DFT (r2SCAN) gives AgCuCdSiS4 (space group I-4, No. 82) (remark: signs depend on the cell's orientation) an ionic contribution to the Pockels coefficient r41 of -1.08 pm/V, an ionic contribution to the Pockels coefficient r63 of -0.89 pm/V, an ionic contribution to the Pockels coefficient r13 of -0.01 pm/V and an ionic contribution to the Pockels coefficient r51 of 0.22 pm/V.
DFT (r2SCAN) predicts that Bi6ZrO8(PO4)2 (space group C2, No. 5) (remark: signs depend on the cell's orientation) has an ionic contribution to the Pockels coefficient r43 of 3.40 pm/V, an ionic contribution to the Pockels coefficient r61 of 2.31 pm/V, an ionic contribution to the Pockels coefficient r32 of 1.72 pm/V, an ionic contribution to the Pockels coefficient r12 of 0.96 pm/V, an ionic contribution to the Pockels coefficient r22 of 0.69 pm/V and an ionic contribution to the Pockels coefficient r52 of -0.36 pm/V.
DFT (r2SCAN) predicts that ScAl3N4 (space group Cm, No. 8) (remark: signs depend on the cell's orientation) has an ionic contribution to the Pockels coefficient r23 of -0.61 pm/V, an ionic contribution to the Pockels coefficient r42 of -0.47 pm/V, an ionic contribution to the Pockels coefficient r53 of -0.52 pm/V, an ionic contribution to the Pockels coefficient r31 of -0.42 pm/V, an ionic contribution to the Pockels coefficient r11 of -0.61 pm/V and an ionic contribution to the Pockels coefficient r33 of 0.55 pm/V.